{"formula": "SnZr3", "sg": "#139", "xc": "r²SCAN", "volume of the conventional unit cell [Å³]": 180.6, "number of formula units Z": 2}
{"formula": "ZrNb4STe9", "sg": "#8", "xc": "r2SCAN+rVV10", "volume of the conventional unit cell (Z = 2) [Å³]": 821.6, "volume per atom [Å³]": 27.39}
{"formula": "AuRbO2", "sg": "#63", "xc": "GGA-PBE", "volume of the conventional unit cell (16 atoms) [Å³]": 375.0}
{"formula": "Sc8PSe3S4", "sg": "#166", "xc": "r²SCAN", "volume of the conventional unit cell (hexagonal axes, 48 atoms) [Å³]": 903.8}
{"formula": "Mo3PtSe8", "sg": "#25", "xc": "rVV10", "volume of the conventional unit cell [Å³]": 261.4, "number of formula units Z": 1}
{"formula": "B2 TiRu", "sg": "Pm-3m", "xc": "PET-OMAD-S (machine-learned potential)", "volume of the conventional unit cell [Å³]": 28.21, "number of atoms in the cell": 2}
{"formula": "Bi2Ge2O7", "sg": "Fd-3m", "xc": "TM", "volume of the conventional unit cell (Z = 8) [Å³]": 1063}
{"formula": "PdSrGe3", "sg": "#107", "xc": "BEEF-vdW", "volume of the conventional unit cell [Å³]": 217.1, "number of atoms in the cell": 10, "volume per atom [Å³]": 21.71}
{"formula": "CoCu3", "sg": "C2/m", "xc": "MACE-MPA-0 (machine-learned potential)", "volume of the conventional unit cell [Å³]": 93.68, "number of atoms in the cell": 8}
{"formula": "Nb2SrC2", "sg": "#10", "xc": "PET-OMat-S (machine-learned potential)", "volume of the conventional unit cell [Å³]": 88.05, "number of atoms in the cell": 5, "volume per atom [Å³]": 17.61}
{"formula": "bcc elemental tantalum", "xc": "GGA-PBE", "volume of the conventional unit cell [Å³]": 36.52, "number of atoms in the cell": 2}
{"formula": "Cu3AsSe4", "sg": "I-42m", "xc": "GGA-PBEsol", "volume of the conventional unit cell [Å³]": 336.9, "number of formula units Z": 2}
{"formula": "Ag3AuIn8", "sg": "Ibam", "xc": "SevenNet-l3i5 (machine-learned potential)", "volume of the conventional unit cell [Å³]": 1126, "number of formula units Z": 4}
{"formula": "BiLuBa2O6", "sg": "#148", "xc": "GGA-PBE", "volume of the conventional unit cell (hexagonal axes, 30 atoms) [Å³]": 477.9}
{"formula": "PdInSn", "sg": "Fmmm", "xc": "r²SCAN", "volume of the conventional unit cell (Z = 8) [Å³]": 493.4, "volume per atom [Å³]": 20.56}
{"formula": "PtBa2LiO6", "sg": "#123", "xc": "SevenNet-0 (machine-learned potential)", "volume of the conventional unit cell [Å³]": 138.4, "number of atoms in the cell": 10}
{"formula": "D022 zirconium trialuminide", "xc": "HSE", "volume of the conventional unit cell (8 atoms) [Å³]": 139.7}
{"formula": "GaFeMnV", "sg": "#216", "xc": "PET-OMat-S (machine-learned potential)", "volume of the conventional unit cell (Z = 4) [Å³]": 192.1, "volume per atom [Å³]": 12.00}
{"formula": "SbNbO4", "sg": "P21/c", "xc": "SevenNet-0 (machine-learned potential)", "volume of the conventional unit cell [Å³]": 346.9, "number of atoms in the cell": 24}
{"formula": "Co6PdPtSi4", "sg": "#6", "xc": "GGA-PBEsol", "volume of the conventional unit cell [Å³]": 135.6, "number of atoms in the cell": 12, "volume per atom [Å³]": 11.30}
{"formula": "BiHfLaO6", "sg": "#149", "xc": "HSE", "volume of the conventional unit cell (Z = 1) [Å³]": 134.9}
{"formula": "double perovskite OsNiSr2O6", "sg": "#87", "xc": "r2SCAN+U", "volume of the conventional unit cell [Å³]": 243.0, "number of atoms in the cell": 20}
{"formula": "ZnCdMgS3", "sg": "#44", "xc": "r²SCAN", "volume of the conventional unit cell [Å³]": 269.3, "number of atoms in the cell": 12}
{"formula": "MgFrSb", "sg": "#62", "xc": "r²SCAN", "volume of the conventional unit cell (12 atoms) [Å³]": 545.6}
{"formula": "Li10ZnGeSi4Te4Se12", "sg": "C2", "xc": "r2SCAN+rVV10", "volume of the conventional unit cell [Å³]": 1540, "number of atoms in the cell": 64}
{"formula": "tetragonal triuranium silicide", "xc": "revTPSS", "volume of the conventional unit cell (16 atoms) [Å³]": 293.9}
{"formula": "PbCdPd2", "sg": "#225", "xc": "r2SCAN+rVV10", "volume of the conventional unit cell [Å³]": 290.6, "number of formula units Z": 4, "volume per atom [Å³]": 18.16}
{"formula": "Ta6O", "sg": "#12", "xc": "r2SCAN+SOC", "volume of the conventional unit cell (Z = 2) [Å³]": 227.7, "volume per atom [Å³]": 16.26}
{"formula": "Zn2CaSi2", "sg": "#139", "xc": "GGA-PBE", "volume of the conventional unit cell (10 atoms) [Å³]": 183.1}
{"formula": "InSH", "sg": "#187", "xc": "HSE", "volume of the conventional unit cell [Å³]": 42.99, "number of formula units Z": 1}
{"formula": "alpha-zirconium monosilicide", "xc": "r2SCAN+rVV10", "volume of the conventional unit cell [Å³]": 140.5, "number of formula units Z": 4}
{"formula": "TlAsI4", "sg": "#65", "xc": "GGA-PBEsol", "volume of the conventional unit cell (12 atoms) [Å³]": 486.4, "volume per atom [Å³]": 40.53}